Calculated properties

Formula  Symmetry  Theory  Result
WMoRh  I4mm  DFT-r2SCAN  cell volume V (Z = 2) 90.24 Å³; volume per atom 15.04 Å³
Co$_{3}$Ru$_{2}$PtSi$_{3}$  Amm2  DFT-PBEsol  unit cell volume (Z = 2) 229.1 Å³
Cs$_{2}$Zn$_{3}$Zr$_{2}$S$_{8}$  P$\bar{1}$  MACE-MPA-0+D3(BJ) (machine-learned potential)  conventional cell volume 397.2 Å³; number of formula units Z 1
PdV2Te6  C2/m  r²SCAN+D3(BJ)  conventional cell volume 441.6 Å³; number of atoms in the cell 18
Pr$_{3}$Cu$_{4}$Si$_{4}$  Immm  DFT-r2SCAN  unit cell volume (22 atoms) 413.2 Å³
NbCu  P-6m2  MACE-MPA-0 (machine-learned potential)  unit cell volume 31.65 Å³; number of formula units Z 1
CoNiGeSi  P2$_{1}$  DFT-PBEsol  unit cell volume 91.85 Å³; number of formula units Z 2
Cd3SSe2  Imm2  Stillinger-Weber (force field)  cell volume 320.4 Å³; number of formula units Z 2
LaYAg$_{2}$  Fm$\bar{3}$m  DFT-PBEsol  cell volume 396.4 Å³; number of atoms in the cell 16
cesium pentatitanate  C2/m  DFT-r2SCAN  volume of the conventional unit cell (72 atoms) 1078 Å³; volume per atom 14.97 Å³
cubic perovskite PbSnO3  Pm-3m  optB88-vdW  unit-cell volume 71.83 Å³; number of formula units Z 1
NaLiZnSe2  C2/m  DFT-r2SCAN  volume of the conventional unit cell 443.2 Å³; number of formula units Z 4
MgCdSi$_{2}$As$_{4}$  I$\bar{4}$  mBEEF  unit cell volume 377.3 Å³; number of atoms in the cell 16; volume per atom 23.58 Å³
LaZn$_{2}$Ga  Pmma  SevenNet-0 (machine-learned potential)  unit cell volume (8 atoms) 164.7 Å³; volume per atom 20.59 Å³
LiZn$_{2}$InTe$_{4}$  I$\bar{4}$2m  r²SCAN+rVV10  unit cell volume (Z = 2) 482.1 Å³
Ga$_{3}$Al$_{2}$AsSb$_{4}$  Imm2  r²SCAN-L  unit cell volume 557.5 Å³; number of formula units Z 2; volume per atom 27.88 Å³